Computed values

[DFT-HSE06] Fr5AuO2Te (P4/mmm): computed band gap = 1.80 eV
[DFT-r2SCAN] Ba3Si2N4 (Imma): electron population outside the atomic regions per formula unit = 0.12